Computed values

## SrLaMnWO6 [I-4]
r2SCAN+U results
largest spin moment within a sphere: 4.14 μB

## FeNa$_{4}$O$_{4}$ [P$\bar{1}$, no. 2]
harmonic phonons in HSE06 (with PBEsol+U's Born charges) results
mean phonon frequency by HSE06: 288 cm⁻¹
zero-point energy by HSE06: 53.6 meV per atom
lowest phonon among the waves that double the cell (negative if imaginary) by HSE06: 52 cm⁻¹
top of the phonon spectrum by HSE06: 740 cm⁻¹
mean force constant of Fe by HSE06: 488.2 N/m

## xenotime HoO$_{4}$P
r²SCAN results
mean Bader basin volume (Ho): 12.2 Å³
mean Bader basin volume (P): 2.7 Å³
mean Bader basin volume (O): 13.9 Å³

## barium calcium tungstate (112)/zinc telluride (110)
r2SCAN+rVV10 with HSE06 band edges results
valence offset (film less substrate): -2.57 eV
conduction offset (film less substrate): -0.36 eV

## melilite-type Ba$_{2}$Ge$_{2}$O$_{7}$Zn, conduction electrons
r2SCAN+SOC results
Seebeck coefficient at 300 K (doping 1e+18 per cm³): -374 μV/K
Seebeck coefficient at 300 K (doping 1e+19 per cm³): -186 μV/K
Seebeck coefficient at 300 K (doping 1e+20 per cm³): -55 μV/K

## ClK, pair of cation and anion vacancies (Schottky defect), rock-salt
HSE06 results
formation energy (far apart and fully charged): 2.13 eV

## GeMg$_{2}$SiSr$_{2}$ [P4mm, no. 99], uniaxial [110] strain of -2.25%, laterally clamped
HSE06 results
density of states within about 0.2 eV of the Fermi level: 0.034 states/eV per atom
energy relative to the unstrained cell: 4.045 meV/atom
uniaxial stress, positive in tension: -2.280 GPa

## YbTaO4 [P2/c]
r²SCAN results
site moments (Yb): 0.94 μB

## AlCu$_{2}$InTe$_{4}$ [I$\bar{4}$, no. 82]
r2SCAN and r2SCAN+rVV10 results
electronic permittivity: 9.87
ionic permittivity: 1.88
refractive index: 3.14
birefringence: 0.040
reflectance below the gap: 0.267
electronic polarisability: 40.5 Å³ per formula unit

## F$_{12}$P$_{2}$Sr [P$\bar{4}$m2, no. 115]
r2SCAN+rVV10 results
nearest neighbours (P–F): 1.55 Å
nearest neighbours (Sr–F): 2.62 Å

## PtY$_{2}$Zn [P4/mmm, no. 123], with the lattice vectors of Y$_{2}$NiZn
r2SCAN+rVV10 results
density of states within about 0.2 eV of the Fermi level: 0.528 states/eV per atom
mean Fermi velocity: 4.928 10⁵ m/s

## NaBaCrF6 [P312]
r2SCAN+U results
magnetisation: 0.24 T

## CuGaMg$_{3}$Y$_{3}$Zn [P$\bar{6}$, no. 174]
r²SCAN results
bulk modulus: 62 GPa

## kagome FeSn [P6/mmm]
r²SCAN results
elastic constant (C11): 186 GPa
elastic constant (C12): 81.4 GPa
elastic constant (C13): 36.4 GPa
elastic constant (C33): 181 GPa
elastic constant (C44): 42.2 GPa

## Cu$_{4}$Pd$_{2}$Pt [Immm, no. 71]
r²SCAN results
permittivity at 633 nm (ε1): -8.5
permittivity at 633 nm (ε2): 20

## KNa2BN2 [I4/mmm], holes
HSE06+SOC results
Seebeck coefficient at 900 K (doping 1e+18 per cm³): 851 μV/K
Seebeck coefficient at 900 K (doping 1e+19 per cm³): 653 μV/K
Seebeck coefficient at 900 K (doping 1e+20 per cm³): 454 μV/K
Seebeck coefficient at 900 K (doping 1e+21 per cm³): 256 μV/K

## ClHfS$_{2}$Tl [P2$_{1}$/m, no. 11], [010] axis strained uniaxially by -1.5%
OFR2 results
energy relative to the unstrained cell: 1.800 meV/atom
uniaxial stress, positive in tension: -1.342 GPa

## CuNiO2 [P63/mmc]
r2SCAN+U results
field gradient Vzz (Cu): -9.78 ×10²¹ V/m²
field gradient's asymmetry (Cu): 0.00
quadrupole coupling size (Cu): 52.0 MHz
highest NQR line (Cu): 26.0 MHz
field gradient Vzz (Ni): 0.33 ×10²¹ V/m²
field gradient's asymmetry (Ni): 0.00

## AuLa$_{2}$Pd$_{6}$ [P$\bar{3}$m1, no. 164]
r²SCAN results
absorption of a small sphere in water (400 to 700 nm): 15 μm²/μm³
absorption of a small sphere in water (700 to 1350 nm): 4.2 μm²/μm³

## CdCl$_{2}$H$_{2}$O$_{2}$Sr [P3m1, no. 156]
r2SCAN+rVV10 results
energy above hull: 34 meV/atom
cohesive energy: 3.86 eV/atom
density: 3.90 g/cm³

## MgSb2Te4 [R-3m], at 300 K
r2SCAN+rVV10 results
frequency below which heat is carried (50%): 37 cm-1
frequency below which heat is carried (90%): 83 cm-1

## InPbTi$_{4}$ [Amm2, no. 38], 1:1 superlattice
r²SCAN results
mean distance from In to its 10 nearest neighbours: 2.950 Å

## B1 BaSe, Ba-site vacancy (V$_{Ba}$)
r2SCAN+rVV10 with HSE06 band edges results
unpaired electrons (charge -1): 1
unpaired electrons (charge -2): 0.00

## Be$_{3}$N$_{2}$ [Pn$\bar{3}$m, no. 224]
r²SCAN results
formation energy: -0.92 eV/atom
measured: Be3N2 (Ia-3): formation enthalpy -589.9 kJ/mol (298 K)